Computed values

formula & symmetry & functional & result & lab value \\
\hline
AlHf$_4$P & I422, No. 97 & DFT (r2SCAN) & shear modulus 94.2 GPa; Young's modulus 230 GPa; Poisson ratio 0.22; density 11.4 g/cm³; hydrostatic bulk modulus 139 GPa; universal anisotropy index 0.10 & - \\
ZnCuSb & F$\bar{4}$3m, No. 216 & DFT (r2SCAN) & shear modulus 28.3 GPa; Young's modulus 76.6 GPa; Poisson ratio 0.35; density 7.51 g/cm³; hydrostatic bulk modulus 87.2 GPa; universal anisotropy index 0.59 & - \\
La$_2$BaS$_4$ & Pnma, No. 62 & r²SCAN+rVV10 & shear modulus 28.9 GPa; Young's modulus 73.8 GPa; Poisson ratio 0.28; density 4.65 g/cm³; hydrostatic bulk modulus 53.7 GPa; universal anisotropy index 0.24 & La2BaS4 (Th3P4 type, I-43d): density 5.09 g/cm³ (X-ray density) \\
ordered Mg$_{0.25}$Cd$_{0.25}$Zn$_{0.5}$S & I$\bar{4}$2m, No. 121 & r²SCAN+rVV10 & shear modulus 25 GPa; Young's modulus 66 GPa & - \\
C$_4$H$_{14}$Cl$_2$N$_2$S$_2$Te & P$\bar{1}$, No. 2 & r²SCAN+rVV10 & shear modulus 5.7 GPa; Young's modulus 14.8 GPa; Poisson ratio 0.30; density 1.97 g/cm³; hydrostatic bulk modulus 11.5 GPa; universal anisotropy index 0.62 & - \\
IrZr$_3$Hf$_3$Sb$_2$ & P$\bar{6}$2m, No. 189 & DFT (r2SCAN) & shear modulus 72.2 GPa; Young's modulus 183 GPa; Poisson ratio 0.27; density 10.7 g/cm³; hydrostatic bulk modulus 131 GPa; universal anisotropy index 0.17 & - \\
InSc$_2$O & Cmcm, No. 63 & DFT (r2SCAN) & shear modulus 45.5 GPa; Young's modulus 118 GPa; Poisson ratio 0.30; density 5.24 g/cm³; hydrostatic bulk modulus 97.5 GPa; universal anisotropy index 3.5 & - \\
Al$_7$Au & Fm$\bar{3}$m, No. 225 & DFT (r2SCAN) & shear modulus 52.7 GPa; Young's modulus 135 GPa; Poisson ratio 0.28; density 5.04 g/cm³; hydrostatic bulk modulus 104 GPa; universal anisotropy index 0.01 & - \\
Ir$_2$NiO$_6$ & P4$_2$/mnm, No. 136 & r²SCAN+U & shear modulus 101 GPa; Young's modulus 265 GPa; Poisson ratio 0.31; density 9.59 g/cm³; hydrostatic bulk modulus 234 GPa; universal anisotropy index 2.4 & - \\
LaFe2B2 & I4/mmm & DFT (r2SCAN) & shear modulus 65.7 GPa; Young's modulus 169 GPa; Poisson ratio 0.28; density 6.61 g/cm³; hydrostatic bulk modulus 129 GPa; universal anisotropy index 0.50 & - \\
ordered CuGa$_{0.5}$Al$_{0.5}$Te$_2$ & I$\bar{4}$2m, No. 121 & r²SCAN+rVV10 & shear modulus 27.3 GPa; Young's modulus 70.8 GPa; Poisson ratio 0.30; density 5.65 g/cm³; hydrostatic bulk modulus 58.6 GPa; universal anisotropy index 0.74 & - \\
Mn$_2$RbS$_4$ & P2/m, No. 10 & DFT (r2SCAN) & shear modulus 18 GPa; Young's modulus 47 GPa & - \\
Ir$_2$BaSi$_2$ & P2$_1$/c, No. 14 & DFT (r2SCAN) & shear modulus 49.4 GPa; Young's modulus 131 GPa; Poisson ratio 0.33; density 9.33 g/cm³; hydrostatic bulk modulus 129 GPa; universal anisotropy index 0.77 & - \\
BaNi2(AsO4)2 & R-3 & r²SCAN+U & shear modulus 45 GPa; Young's modulus 112 GPa & - \\
YSbO$_2$S & P2$_1$/m, No. 11 & DFT (r2SCAN) & shear modulus 35.0 GPa; Young's modulus 91.5 GPa; Poisson ratio 0.31; density 5.11 g/cm³; hydrostatic bulk modulus 76.4 GPa; universal anisotropy index 1.5 & - \\
TiTl$_2$S$_4$ & Pbca, No. 61 & DFT (r2SCAN) & shear modulus 11 GPa; Young's modulus 30 GPa & - \\
Ni$_2$ScSi$_3$ & I4/mmm, No. 139 & DFT (r2SCAN) & shear modulus 83.4 GPa; Young's modulus 211 GPa; Poisson ratio 0.27; density 4.87 g/cm³; hydrostatic bulk modulus 149 GPa; universal anisotropy index 0.22 & - \\
Pt$_2$Y$_3$Ge$_3$ & Cmcm, No. 63 & DFT (r2SCAN) & shear modulus 62.6 GPa; Young's modulus 158 GPa; Poisson ratio 0.26; density 8.90 g/cm³; hydrostatic bulk modulus 109 GPa; universal anisotropy index 0.03 & - \\
Sc$_5$Sb$_4$Se & Immm, No. 71 & DFT (r2SCAN) & shear modulus 44.7 GPa; Young's modulus 111 GPa; Poisson ratio 0.24; density 5.37 g/cm³; hydrostatic bulk modulus 72.7 GPa; universal anisotropy index 0.72 & - \\
Pd$_6$Sb$_2$P & P$\bar{6}$2m, No. 189 & DFT (r2SCAN) & shear modulus 13.7 GPa; Young's modulus 39.7 GPa; Poisson ratio 0.45; density 10.2 g/cm³; hydrostatic bulk modulus 133 GPa; universal anisotropy index 2.3 & - \\
Zn(OH)F (zinc hydroxyfluoride) & Pnma, No. 62 & DFT (r2SCAN) & shear modulus 33.4 GPa; Young's modulus 87.9 GPa; Poisson ratio 0.32; density 4.51 g/cm³; hydrostatic bulk modulus 76.0 GPa; universal anisotropy index 0.55 & - \\
Al$_{16}$Co$_7$Hf$_6$ & Fm$\bar{3}$m, No. 225 & DFT (r2SCAN) & shear modulus 101 GPa; Young's modulus 245 GPa & - \\
KCu2H3Se2O10 & C2/m & DFT (r2SCAN) & shear modulus 28.4 GPa; Young's modulus 72.3 GPa; Poisson ratio 0.27; density 3.95 g/cm³; hydrostatic bulk modulus 51.1 GPa; universal anisotropy index 0.64 & - \\
ordered LaSe$_{0.75}$S$_{0.25}$ & Pm$\bar{3}$m, No. 221 & r²SCAN+rVV10 & shear modulus 37 GPa; Young's modulus 95 GPa & - \\
Au3Sn4 & C2/m & DFT (r2SCAN) & shear modulus 16.9 GPa; Young's modulus 47.3 GPa; Poisson ratio 0.40; density 10.5 g/cm³; hydrostatic bulk modulus 79.8 GPa; universal anisotropy index 0.75 & - \\
Ba$_2$OTe & P4/nmm, No. 129 & DFT (r2SCAN) & shear modulus 17 GPa; Young's modulus 44 GPa & - \\
NbRhGe & F-43m & DFT (r2SCAN) & shear modulus 77.0 GPa; Young's modulus 204 GPa; Poisson ratio 0.32; density 8.51 g/cm³; hydrostatic bulk modulus 190 GPa; universal anisotropy index 0.32 & - \\
alluaudite-type Na$_3$In$_2$P$_3$O$_{12}$ & - & DFT (r2SCAN) & shear modulus 46.1 GPa; Young's modulus 118 GPa; Poisson ratio 0.28; density 4.04 g/cm³; hydrostatic bulk modulus 88.0 GPa; universal anisotropy index 0.39 & density 4.048 g/cm³ (monoclinic, X-ray density) \\
MoCa$_3$N$_3$ & P6$_3$/m, No. 176 & DFT (r2SCAN) & shear modulus 27.5 GPa; Young's modulus 69.8 GPa; Poisson ratio 0.27; density 3.48 g/cm³; hydrostatic bulk modulus 49.5 GPa; universal anisotropy index 1.8 & - \\
Nb$_3$Te$_4$S$_2$ & C2/m, No. 12 & r²SCAN+rVV10 & shear modulus 25.4 GPa; Young's modulus 61.8 GPa; Poisson ratio 0.22; density 6.35 g/cm³; hydrostatic bulk modulus 30.4 GPa; universal anisotropy index 2.4 & - \\
In$_{12}$ZrLa$_3$ & P4/mmm, No. 123 & DFT (r2SCAN) & shear modulus 29 GPa; Young's modulus 76 GPa & - \\
ordered Mg$_2$In$_{0.5}$Ga$_{0.5}$ & C2/m, No. 12 & DFT (r2SCAN) & shear modulus 19.1 GPa; Young's modulus 50.5 GPa; Poisson ratio 0.32; density 3.68 g/cm³; hydrostatic bulk modulus 46.7 GPa; universal anisotropy index 0.14 & - \\